Computed values

- HfZrO4 (Pc), Mg on Hf's site next to Mg on Hf's site, an ordered alloy: DFT (r2SCAN) (remark: the host may rearrange around Mg_Hf–Mg_Hf(-2)) binding energy for Mg_Hf^{1-} + Mg_Hf^{1-} -> (Mg_Hf-Mg_Hf)^{2-} (positive if bound) 0.91 eV
- V3CrIr6 (P21/m): DFT (r2SCAN) first-neighbor distance r(Cr–Ir) 2.63 angstrom, first-neighbor distance r(V–Ir) 2.63 angstrom, nearest-neighbour spacing d(Ir–Ir) 2.65 angstrom
- SnCuIrMg (F-43m): DFT (r2SCAN) wavelength of the dip in R(λ) 600 nm, dip reflectance 34 %
- AgMg2WO6 (P1): r²SCAN and HSE06 frequency of the most intense IR-active phonon 454 cm-1, I_IR of the strongest band 1385 km/mol, ΣI_IR 10805 km/mol, highest polar LO phonon frequency 818 cm-1
- ZrCuNaSe2S (Cmcm): DFT (r2SCAN) number of 3d electrons per copper atom in filled states 9.7, mean energy of the filled copper 3d states measured from the valence band edge -2.54 eV, number of 4d electrons per zirconium atom in filled states 2.7, number of 4p electrons per selenium atom in filled states 4.8, mean energy of the filled selenium 4p states measured from the valence band edge -3.00 eV, number of 3p electrons per sulfur atom in filled states 4.9
- ZnFe3Sb8 (P2/m): DFT (r2SCAN) N(E_F) 0.33 per eV per atom
- In5Y3S12 (P21/m): DFT (r2SCAN) number of 4d electrons per yttrium atom in filled states 1.7, number of 5s electrons per indium atom in filled states 0.9, mean energy of the filled indium 5s states measured from the valence band edge -6.09 eV, number of 5p electrons per indium atom in filled states 1.5, number of 3p electrons per sulfur atom in filled states 4.7, mean energy of the filled sulfur 3p states measured from the valence band edge -2.12 eV
- AlGe (Cm): DFT (r2SCAN) interband imaginary permittivity ε″ at 3 eV 24, interband imaginary permittivity ε″ at 5 eV 8.0
- Er2ZnS2O14Te2 (P-1): DFT (r2SCAN) m_h* (3° from a) 1.9 m_0, effective hole mass along a direction tilted 16° from the c axis 36 m_0, hole mass 7° off the (010) normal 44 m_0
- Sn2PtFeNb2 (I-42d): DFT (r2SCAN) Pugh ratio (K/G) 2.36, speed of sound (longitudinal) 5.21 km/s, speed of sound (transverse waves) 2.71 km/s, mean sound velocity v_m 3.03 km/s, θ_Debye 339 K, glass limit of κ_lat 0.83 W m⁻¹ K⁻¹
- SrLa2Mg (Immm): DFT (r2SCAN) first-neighbor distance r(La–Mg) 3.43 angstrom, first-neighbor distance r(Sr–Mg) 3.54 angstrom
- Cu3Te2 (P-421m): DFT (r2SCAN) mean atoms-in-molecules (AIM) charge on Cu 0.21 e, mean atoms-in-molecules (AIM) charge on Te -0.32 e